[r2SCAN+rVV10] potassium sodium copper bromide K3Na3CuBr8 (#12): spacing between the uppermost valence band and the next one of like spin = 0.31 eV
[r²SCAN] Mg4VN4 (P-1): spacing between the uppermost valence band and the next one of like spin = 0.02 eV
[r²SCAN] barium silver zinc fluoride BaAg2ZnF8 (#2): spacing between the uppermost valence band and the next one of like spin = 0.11 eV
[r2SCAN+rVV10] cesium copper technetium bromide CsCuTcBr6 (#149): spacing between the uppermost valence band and the next one of like spin = 0.02 eV